Simulation summary

[r²SCAN+rVV10] MgZrBi (P4/nmm): crystallographic density Dx = 7.59 g/cm^3, cohesive energy Ec = 3.67 eV atom⁻¹, electronic DOS g(EF) = 0.553 per eV per atom
[r2SCAN meta-GGA] SrHfZr2N4 (#160): density of states at the Fermi level = 0.21 per eV per atom